{"formula": "monoclinic MoSb2S", "sg": "C2/m", "xc": "DFT (r2SCAN)", "color coordinate L*": 75, "CIELAB a*": -1, "CIE b*": -1, "chroma in the CIE L*a*b* colour space": 1}
{"formula": "cubic Tm8Ni3Pt21 intermetallic", "sg": "Fm-3m", "xc": "DFT (r2SCAN)", "heat of formation [eV per atom]": -1.07}
{"formula": "Fr3CmSb2O6", "sg": "P-3m1", "xc": "DFT (r2SCAN)", "in-plane (ab) hole effective mass [mₑ]": 1.4, "mh* along c [mₑ]": 2.8}
{"formula": "YMnGaO5", "sg": "Pbam", "xc": "hybrid DFT (HSE06)", "size of the largest magnetic moment inside any manganese atomic sphere [μB]": 2.62}
{"formula": "monoclinic C8H12O2S", "sg": "P21", "xc": "r2SCAN+rVV10", "valence-band separation Ev1 − Ev2 [eV]": 0.00}
{"formula": "orthorhombic Ti2Rh5Ir intermetallic", "sg": "Pbam", "xc": "DFT (r2SCAN)", "plasma energy [eV]": 5.03, "RMS Fermi velocity [×10⁵ m/s]": 4.20, "ρλ [×10⁻¹⁶ Ω m²]": 8.97, "min. plasma freq. [eV]": 4.84, "largest principal plasma frequency [eV]": 5.36, "product of resistivity and electron mean free path along the most favourable axis [×10⁻¹⁶ Ω m²]": 8.09}
{"formula": "monoclinic LaBaBS4", "sg": "P21/m", "xc": "DFT (r2SCAN)", "distance to the convex hull [meV per atom]": 0.0, "cohesive energy [eV per atom]": 5.27, "density [g cm⁻³]": 4.24}
{"formula": "trigonal Lu3AsS2", "sg": "P-3m1", "xc": "DFT (PBEsol)", "lowest Γ-point phonon frequency excluding acoustic modes (imaginary reported as negative) [cm^-1]": 84.62, "basal-plane ρe-ph at 300 K [uOhm cm]": 21.91, "c-axis ρe-ph at 300 K [uOhm cm]": 25.09, "electron-phonon coupling parameter": 0.471, "electron mean free path λ (300 K) [nm]": 6.622}
{"formula": "cubic Y2AuIn intermetallic", "sg": "Fm-3m", "xc": "DFT (r2SCAN)", "color coordinate L*": 74, "CIELAB a*": -1, "CIE b*": -3, "chroma in the CIE L*a*b* colour space": 3}
{"formula": "amorphous Ge30P10Se42Te18", "xc": "r2SCAN+rVV10", "remark": "a learned potential made the glass; this method failed its lab check; its conductivities tend to be low", "κAF at 300 K [W/mK]": 0.148, "thermal diffusivity α at 300 K [mm²/s]": 0.112}
{"formula": "skutterudite Co2Ge3Te3", "xc": "DFT (r2SCAN)", "distance to the convex hull [meV per atom]": 0.0, "cohesive energy [eV per atom]": 3.63, "density [g cm⁻³]": 7.20, "heat of formation with spin-orbit effects included [eV per atom]": -0.141}
{"formula": "orthorhombic zirconium ruthenium nitride (Zr3RuN)", "sg": "Cmcm", "xc": "DFT (r2SCAN)", "product of resistivity and electron mean free path along the least favourable axis [×10⁻¹⁶ Ω m²]": 35.8}